First-principles data

| formula | space group | theory | density of electronic states at ε_F [per eV per atom] |
|---|---|---|---|
| Ca2ZnRhO5 | Cmc21 | r²SCAN | 0.16 |
| Pd5Si | Cm | r²SCAN | 0.51 |
| Sc3ZnO | C2/m | r²SCAN | 0.47 |
| K3U2HfS6 | C2/m, no. 12 | r²SCAN | 0.35 |